First-principles data

Compound; Symmetry; Method; Result
GaRh₃Hf₂; P3̄m1; r2SCAN; "plasma frequency ω_p 3.33 eV; RMS Fermi velocity 2.87 ×10⁵ m/s; product of resistivity and mean free path 14.0 ×10⁻¹⁶ Ω m²; lowest free-carrier plasma energy 3.31 eV; largest principal plasma frequency 3.39 eV; product of resistivity and electron mean free path along the most favourable axis 13.2 ×10⁻¹⁶ Ω m²"
PdAgAuIn; F-43m; r2SCAN; "plasma frequency ω_p 8.29 eV; RMS Fermi velocity 12.2 ×10⁵ m/s; product of resistivity and mean free path 8.73 ×10⁻¹⁶ Ω m²"
Zn₂Ir₃Ba; P6/mmm; r2SCAN; "plasma frequency ω_p 3.61 eV; RMS Fermi velocity 3.12 ×10⁵ m/s; product of resistivity and mean free path 14.5 ×10⁻¹⁶ Ω m²; lowest free-carrier plasma energy 3.52 eV; largest principal plasma frequency 3.79 eV; product of resistivity and electron mean free path along the most favourable axis 14.2 ×10⁻¹⁶ Ω m²"
RhRuY; Imma; r2SCAN; "plasma frequency ω_p 4.35 eV; RMS Fermi velocity 4.16 ×10⁵ m/s; product of resistivity and mean free path 11.4 ×10⁻¹⁶ Ω m²; lowest free-carrier plasma energy 3.40 eV; largest principal plasma frequency 5.39 eV; product of resistivity and electron mean free path along the most favourable axis 7.52 ×10⁻¹⁶ Ω m²"
Sr2Au3InGe4; P-4m2; r2SCAN; "plasma frequency ω_p 4.29 eV; RMS Fermi velocity 7.59 ×10⁵ m/s; product of resistivity and mean free path 21.3 ×10⁻¹⁶ Ω m²; lowest free-carrier plasma energy 2.88 eV; largest principal plasma frequency 4.84 eV; product of resistivity and electron mean free path along the most favourable axis 17.4 ×10⁻¹⁶ Ω m²"
TaO; Pm3̄m; r2SCAN; "plasma frequency ω_p 5.32 eV; RMS Fermi velocity 7.12 ×10⁵ m/s; product of resistivity and mean free path 12.8 ×10⁻¹⁶ Ω m²"
Y2Pt4InSi3; P-4m2; r2SCAN; "plasma frequency ω_p 4.95 eV; RMS Fermi velocity 5.91 ×10⁵ m/s; product of resistivity and mean free path 12.2 ×10⁻¹⁶ Ω m²; lowest free-carrier plasma energy 4.42 eV; largest principal plasma frequency 5.19 eV; product of resistivity and electron mean free path along the most favourable axis 11.0 ×10⁻¹⁶ Ω m²"
Ga₆Ag₂Mg; P6/mmm; r2SCAN; "plasma frequency ω_p 8.82 eV; RMS Fermi velocity 12.5 ×10⁵ m/s; product of resistivity and mean free path 8.37 ×10⁻¹⁶ Ω m²; lowest free-carrier plasma energy 8.65 eV; largest principal plasma frequency 9.14 eV; product of resistivity and electron mean free path along the most favourable axis 7.53 ×10⁻¹⁶ Ω m²"
PtPuH₆; R3̄m; r2SCAN; "plasma frequency ω_p 1.56 eV; RMS Fermi velocity 1.93 ×10⁵ m/s; product of resistivity and mean free path 47.0 ×10⁻¹⁶ Ω m²; lowest free-carrier plasma energy 1.42 eV; largest principal plasma frequency 1.62 eV; product of resistivity and electron mean free path along the most favourable axis 44.4 ×10⁻¹⁶ Ω m²"
double perovskite OsCuSr₂O₆; -; r2SCAN+U; "plasma frequency ω_p 1.60 eV; RMS Fermi velocity 1.72 ×10⁵ m/s; product of resistivity and mean free path 35.9 ×10⁻¹⁶ Ω m²; lowest free-carrier plasma energy 1.42 eV; largest principal plasma frequency 1.68 eV; product of resistivity and electron mean free path along the most favourable axis 35.4 ×10⁻¹⁶ Ω m²"
Mn₂MgCsI₈; R3̄; r2SCAN+U+rVV10; "plasma frequency ω_p 0.94 eV; RMS Fermi velocity 1.42 ×10⁵ m/s; product of resistivity and mean free path 86.7 ×10⁻¹⁶ Ω m²; transport spin polarization 100 %"
CsCl-type InLa; Pm3̄m; r2SCAN; "plasma frequency ω_p 3.18 eV; RMS Fermi velocity 5.31 ×10⁵ m/s; product of resistivity and mean free path 32.1 ×10⁻¹⁶ Ω m²"